Calculated properties

Calculations on Li_Cd in ordered Mg0.5Cd0.5Se [P-4m2] (in the growth limit that most favours this defect) with r2SCAN+rVV10 with HSE06 band edges (remark: further charges may be stable) yield a formation energy (charge +1, Fermi level at VBM) of 1.09 eV, a formation energy (charge 0, Fermi level at VBM) of 1.04 eV and a formation energy (charge -1, Fermi level at VBM) of 1.65 eV.
Calculations on the 237Np Mössbauer spectrum of HgNp2I6 [P-31m] with r2SCAN+rVV10 yield a chemical isomer shift of neptunium with respect to NpAl2 of 27 mm/s.
Calculations on MgAlON [Pca2_1] with DFT-r2SCAN yield an Al quadrupolar coupling magnitude of 7.44 MHz, a position of the highest-frequency peak in the aluminum NQR spectrum of 2.22 MHz, an EFG tensor eigenvalue Vzz for O of 1.60 ×10²¹ V/m², an EFG asymmetry parameter η at the O site of 0.27, an O quadrupolar coupling magnitude of 0.991 MHz and a position of the highest-frequency peak in the oxygen NQR spectrum of 0.293 MHz.
Calculations on ScInAl2N4 [Cm] with DFT-PBEsol yield a static dielectric constant of 54.